Q: What does r²SCAN+U give for ZnFe4F12 in C2/m, #12?
A: The me* (DOS) is 30 m_e, the effective density of states in the conduction band at 300 K is 4.2e+21 cm⁻³, the gap to the next-higher conduction band in the same spin channel is 0.00 eV, the DOS effective mass m*_DOS (holes) is 28 m_e, the effective density of states in the valence band at 300 K is 3.8e+21 cm⁻³ and the energy offset ΔE to the next same-spin valence band is 0.00 eV.

Q: What does r²SCAN+rVV10 give for Rb3SmP2S8 in P2_1, #4?
A: The me* (DOS) is 1.0 m_e, the effective density of states in the conduction band at 300 K is 2.7e+19 cm⁻³, the energy of the next conduction band above the lowest one is 0.03 eV, the mh is 1.7 m_e, the DOS effective mass m*_DOS (holes) is 2.9 m_e and the effective density of states in the valence band at 300 K is 1.3e+20 cm⁻³.

Q: What does r2SCAN give for Na2BaV2O7 in R32, #155?
A: The me* (DOS) is 13 m_e, the effective density of states in the conduction band at 300 K is 1.2e+21 cm⁻³, the energy of the next conduction band above the lowest one is 0.00 eV, the mh is 9.0 m_e, the DOS effective mass m*_DOS (holes) is 13 m_e and the effective density of states in the valence band at 300 K is 1.2e+21 cm⁻³.

Q: What does r²SCAN+U+rVV10 give for RbMn2PuCl8 in R32, #155?
A: The me* (DOS) is 25 m_e, the effective density of states in the conduction band at 300 K is 3.1e+21 cm⁻³, the gap to the next-higher conduction band in the same spin channel is 0.00 eV, the absolute energy difference between the majority- and minority-spin conduction band edges is 1.56 eV, the DOS effective mass m*_DOS (holes) is 15 m_e and the effective density of states in the valence band at 300 K is 1.4e+21 cm⁻³.

Task: estimate the r²SCAN+rVV10 result for Cs2PbBr2Cl4 in I4/mmm.
Answer: me* (DOS) 0.39 m_e, effective density of states in the conduction band at 300 K 6e+18 cm⁻³, mh 1.8 m_e, DOS effective mass m*_DOS (holes) 4.8 m_e, effective density of states in the valence band at 300 K 2.7e+20 cm⁻³ and energy separation ΔE to the next valence band 0.00 eV

Task: estimate the r²SCAN+rVV10 result for C16H13NO3S2 in P21.
Answer: me* (DOS) 12 m_e, effective density of states in the conduction band at 300 K 1.1e+21 cm⁻³, energy of the next conduction band above the lowest one 0.00 eV, mh 5.3 m_e, DOS effective mass m*_DOS (holes) 10 m_e and effective density of states in the valence band at 300 K 7.9e+20 cm⁻³

Task: estimate the r²SCAN+rVV10 result for TlHgScBr6 in P312, #149.
Answer: me* (DOS) 1.4 m_e, effective density of states in the conduction band at 300 K 3.9e+19 cm⁻³, energy of the next conduction band above the lowest one 0.86 eV, mh 1.1 m_e, DOS effective mass m*_DOS (holes) 1.7 m_e and effective density of states in the valence band at 300 K 5.7e+19 cm⁻³

Q: What does r2SCAN give for La8Cu3O16 in P1?
A: The me* (DOS) is 4.1 m_e, the effective density of states in the conduction band at 300 K is 2.1e+20 cm⁻³, the gap to the next-higher conduction band in the same spin channel is 0.09 eV, the mh is 4.8 m_e, the DOS effective mass m*_DOS (holes) is 3.8 m_e and the effective density of states in the valence band at 300 K is 1.9e+20 cm⁻³.

Q: What does r²SCAN+U give for low-temperature 2H-BaMnO3?
A: The me* (DOS) is 6.6 m_e, the effective density of states in the conduction band at 300 K is 4.2e+20 cm⁻³, the gap to the next-higher conduction band in the same spin channel is 0.00 eV, the mh is 4.3 m_e, the DOS effective mass m*_DOS (holes) is 4.7 m_e and the effective density of states in the valence band at 300 K is 2.5e+20 cm⁻³.

Task: estimate the r²SCAN+rVV10 result for C22H28MgN2O10 in P-1.
Answer: me* (DOS) 11 m_e, effective density of states in the conduction band at 300 K 9.1e+20 cm⁻³, energy of the next conduction band above the lowest one 0.23 eV, mh 4.8 m_e, DOS effective mass m*_DOS (holes) 5.9 m_e and effective density of states in the valence band at 300 K 3.6e+20 cm⁻³

Task: estimate the r2SCAN result for TaTeO5 in P1, #1.
Answer: me* (DOS) 1.8 m_e, effective density of states in the conduction band at 300 K 6.1e+19 cm⁻³, energy of the next conduction band above the lowest one 0.93 eV, mh 2.3 m_e, DOS effective mass m*_DOS (holes) 4.8 m_e and effective density of states in the valence band at 300 K 2.7e+20 cm⁻³

Task: estimate the r²SCAN+rVV10 result for Ce3Au3Sb4 in I-43d.
Answer: me* (DOS) 0.35 m_e, effective density of states in the conduction band at 300 K 5.1e+18 cm⁻³, gap to the next-higher conduction band in the same spin channel 0.00 eV, absolute energy difference between the majority- and minority-spin conduction band edges 0.06 eV, mh 9.7 m_e and DOS effective mass m*_DOS (holes) 7.3 m_e

Q: What does r²SCAN+rVV10 give for Cs2SnS4 in C2/m, #12?
A: The me* (DOS) is 1.3 m_e, the effective density of states in the conduction band at 300 K is 3.6e+19 cm⁻³, the energy of the next conduction band above the lowest one is 0.25 eV, the mh is 1.1 m_e, the DOS effective mass m*_DOS (holes) is 2.4 m_e and the effective density of states in the valence band at 300 K is 9.2e+19 cm⁻³.

Task: estimate the r2SCAN result for CaMg2TeO6 in R3, #146.
Answer: me* (DOS) 0.52 m_e, effective density of states in the conduction band at 300 K 9.3e+18 cm⁻³, energy of the next conduction band above the lowest one 3.69 eV, mh 8.5 m_e, DOS effective mass m*_DOS (holes) 26 m_e and effective density of states in the valence band at 300 K 3.3e+21 cm⁻³

Q: What does r²SCAN+rVV10 give for ZnCl2·3H2O in P-1, #2?
A: The me* (DOS) is 0.44 m_e, the effective density of states in the conduction band at 300 K is 7.3e+18 cm⁻³, the energy of the next conduction band above the lowest one is 0.85 eV, the mh is 3.2 m_e, the DOS effective mass m*_DOS (holes) is 4.6 m_e and the effective density of states in the valence band at 300 K is 2.5e+20 cm⁻³.

Task: estimate the r²SCAN+rVV10 result for Pb2HfS4 in Pbam.
Answer: me* (DOS) 1.6 m_e, effective density of states in the conduction band at 300 K 5.1e+19 cm⁻³, energy of the next conduction band above the lowest one 0.00 eV, mh 0.34 m_e, DOS effective mass m*_DOS (holes) 0.36 m_e and effective density of states in the valence band at 300 K 5.4e+18 cm⁻³